Calculated properties

monoclinic CaMg2Zn9 in C2/m
functional: PBEsol
remark: doubtful: it relaxed to a cell whose proportions differ from the given one's by over 8%
unit cell volume (24 atoms): 389.6 Å³
volume per atom: 16.23 Å³

trigonal Al3CoNi in P3m1
functional: LDA
unit cell volume: 65.36 Å³
number of atoms in the cell: 5

trigonal Te in P3121
functional: r2SCAN
unit cell volume: 108.5 Å³
number of atoms in the cell: 3

trigonal VWCN in P3m1
functional: PBEsol
unit cell volume: 37.73 Å³
number of atoms in the cell: 4

tetragonal ordered Hf0.25Zr0.5Ti0.25O2 in I-4
functional: MACE-MPA-0 (machine-learned potential)
unit cell volume (24 atoms): 273.3 Å³
volume per atom: 11.39 Å³

monoclinic YRhH4 in C2/m
functional: r2SCAN
unit cell volume: 111.5 Å³
number of formula units Z: 2

NaAsSe2 in R-3m
functional: PBE
unit cell volume (hexagonal axes, Z = 3): 287.1 Å³

monoclinic CaAg2Au in P21/c
functional: r2SCAN
unit cell volume (16 atoms): 337.4 Å³
volume per atom: 21.09 Å³

tetragonal BaIrNiAs2 in I-4m2
functional: SevenNet-0 (machine-learned potential)
unit cell volume (10 atoms): 213.5 Å³

KHf3Bi5 in P6/mmm
functional: r²SCAN+rVV10
unit cell volume (Z = 1): 286.1 Å³
volume per atom: 31.79 Å³

beta-CsSiH3
functional: PET-OMAD-S (machine-learned potential)
unit cell volume: 194.2 Å³
number of atoms in the cell: 10

cubic K2ReI6 in Fm-3m
functional: PBE
unit cell volume: 1524 Å³
number of atoms in the cell: 36
volume per atom: 42.35 Å³

orthorhombic Ti3Te in Cmcm
functional: HSE06
unit cell volume (16 atoms): 291.2 Å³

rhombohedral Zr2BiSb in R3m
functional: HISS
unit cell volume (hexagonal axes, Z = 3): 302.6 Å³
volume per atom: 25.22 Å³

orthorhombic Pt3Zn3Sn2 in Pmm2
functional: PBE
unit cell volume (8 atoms): 143.1 Å³

Mg4PdSn in I422
functional: r2SCAN
unit cell volume (Z = 2): 253.0 Å³